Computed values

Calculations on ordered ScMg₁.₅Zn₁.₅ (Pm, monoclinic) with r2SCAN meta-GGA yield a ΔE_hull of 70 meV/atom, a cohesive energy (E_coh) of 2.40 eV/atom, a N(E_F) of 0.46 per eV per atom, an unrenormalised electronic heat capacity coefficient of 4.36 mJ/(mol K²) and a mass density of 3.94 g/cm^3.
Calculations on MoPt2Zn (P4/mmm) with r2SCAN meta-GGA yield a ΔE_hull of 24 meV/atom, a cohesive energy (E_coh) of 5.08 eV/atom, a N(E_F) of 0.48 per eV per atom, an unrenormalised electronic heat capacity coefficient of 4.56 mJ/(mol K²), a mass density of 15.58 g/cm^3 and a formation energy with SOC of -0.448 eV/atom.
Calculations on ScNiRuSn (F-43m, cubic) with r2SCAN meta-GGA yield a ΔE_hull of 47 meV/atom, a cohesive energy (E_coh) of 5.05 eV/atom, a N(E_F) of 0.38 per eV per atom, an unrenormalised electronic heat capacity coefficient of 3.56 mJ/(mol K²), a mass density of 8.50 g/cm^3 and a formation energy with SOC of -0.487 eV/atom.
Calculations on SrNi2P4 (Fddd) with r2SCAN meta-GGA yield a ΔE_hull of 0.0 meV/atom, a cohesive energy (E_coh) of 4.25 eV/atom, a N(E_F) of 0.34 per eV per atom, an unrenormalised electronic heat capacity coefficient of 5.60 mJ/(mol K²) and a mass density of 4.68 g/cm^3.